Simulation summary

r²SCAN predicts that SrHfO3 (space group Cmcm) (-1% biaxial strain in the (001) plane) (remark: without LO-TO splitting) has a highest Γ-point phonon frequency of 834 1/cm.
r²SCAN+rVV10 gives Pb (001) on top of HfO2 (111) (baddeleyite structure) (remark: this method failed a lab check: a work of adhesion's change between two substrates) a W_sep of 0.380 J/m2, a min(W_sep, 2γ_metal) of 0.385 J/m2 and a contact angle of 100 deg.
r²SCAN+rVV10 with HSE06 band edges gives a La-on-Hg substitution in CdHgS2 (space group Pna21) (under the most favorable growth conditions for the defect) a formation energy (charge +1, Fermi level at VBM) of 0.10 eV and a formation energy (charge 0, Fermi level at VBM) of 1.41 eV.
GGA-PBEsol gives chalcopyrite ZnSnP2 (space group I-42d) (+1.6% uniaxial strain along [001]) a ΔE vs. the undeformed cell of 1.340 meV atom⁻¹ and an applied uniaxial stress (σ > 0 for tension) of 1.219 GPa.
r²SCAN gives V4MnRu (space group P4/mmm) a shear modulus μ of 106 GPa, a Young's modulus of 257 GPa, a Poisson's ratio σ of 0.22, a crystallographic density D_x of 7.61 g/cm³, a hydrostatic bulk modulus of 150 GPa and a universal anisotropic index of 0.16.
r²SCAN+rVV10 gives AuSbY (space group P3m1) an interband imaginary permittivity ε″ at 0.5 eV of 0.97, an interband imaginary permittivity ε″ at 0.75 eV of 4.1, an interband imaginary permittivity ε″ at 1 eV of 10, an interband imaginary permittivity ε″ at 1.25 eV of 15, an interband imaginary permittivity ε″ at 1.5 eV of 18 and an interband imaginary permittivity ε″ at 2 eV of 15.
r²SCAN gives Ca2PdPt3Sb4 (space group P-4m2) a N(E_F) of 0.43 per eV per atom.
r²SCAN shifted to the HSE06 gap predicts that ZnTa2(P2O7)3 (space group P21/c) has a n_∞ of 1.69, a high-frequency dielectric constant ε_∞ of 2.87, a real part of the complex refractive index at 589 nm of 1.72, a double refraction at long wavelengths of 0.033, an optical anisotropy Δn (589 nm) of 0.037 and an Abbe no. of 41.